formula; symmetry; case; theory; result
Ag2CdSiTe4; #121; Te_Cd center; r2SCAN+rVV10 with HSE06 band edges; "unpaired-electron count n_unp at a net charge of +1 1; unpaired-electron count n_unp at a net charge of 0 0.00; unpaired-electron count n_unp at a net charge of -1 1; unpaired-electron count n_unp at a net charge of -2 0.00"
AgAlO2; P63/mmc; Ag vacancy; r2SCAN with HSE06 band edges; "unpaired-electron count n_unp at a net charge of 0 1; unpaired-electron count n_unp at a net charge of -1 0.00"